Calculated properties

compound, symmetry, functional, polycrystalline P-wave velocity VP [km s⁻¹], polycrystalline transverse sound velocity [km s⁻¹], ΘD (elastic) [K]
alpha-GaGeTe, -, "r2SCAN+rVV10, from the elastic constants", 3.35, 1.98, 202
lutetium neptunium nitride LuNpN2, P4/nmm, "r2SCAN, from the elastic constants", 4.96, 2.86, 390